Simulation summary

AgRu3 (Pm-3m, No. 221) / DFT-r2SCAN (remark: doubtful) / unit cell volume (4 atoms): 58.90 Å³
MgTiN2 (Pmc21, No. 26) / DFT-r2SCAN / unit cell volume: 91.36 Å³ / number of formula units Z: 2 / volume per atom: 11.42 Å³
SnSc4S7 (P-3m1, No. 164) / DFT (LDA) / unit cell volume: 244.0 Å³ / number of formula units Z: 1
WTi3Mo2C6 (C2/m, No. 12) / SevenNet-0 (machine-learned potential) / unit cell volume (Z = 2): 247.6 Å³
TaRh2 (I41/amd, No. 141) / DFT-PBEsol / unit cell volume: 352.4 Å³ / number of atoms in the cell: 24
WMoO5 (I4mm, No. 107) / optB88-vdW / unit cell volume: 251.2 Å³ / number of atoms in the cell: 14
zincblende SiSn / PET-OMat-S (machine-learned potential) / unit cell volume: 223.8 Å³ / number of formula units Z: 4 / volume per atom: 27.98 Å³
YOs2C2 (P-3m1, No. 164) / DFT-r2SCAN / unit cell volume: 66.30 Å³ / number of atoms in the cell: 5
tetragonal BaTiO3 (P4mm, No. 99) / PW91 / unit cell volume (Z = 1): 66.14 Å³
IrCoAl2 (P4/mmm, No. 123) / MS1 / unit cell volume (4 atoms): 49.62 Å³ / volume per atom: 12.40 Å³
hexagonal ZnIn2S4 (P3m1, No. 156) / DFT-r2SCAN / unit cell volume (Z = 1): 162.3 Å³
fergusonite LaNbO4 (C2/c, No. 15) / DFT-PBEsol / unit cell volume: 325.0 Å³ / number of formula units Z: 4